First-principles data

Formula, Space group, Theory, Average Y Bader charge [e], Average Mg Bader charge [e], Average O Bader charge [e]
MgY3O, "Pm-3m, cubic", DFT (r2SCAN), 0.82, -0.85, -1.61